First-principles data

| Formula | Symmetry | System | Theory | Surface energy [J/m²] |
|---|---|---|---|---|
| F8 K2 Mn3 | C2/m | (22-1) face | r2SCAN+U | 0.43 |
| SrCaN | R-3m | (01-18) surface | r2SCAN+rVV10 | 0.56 |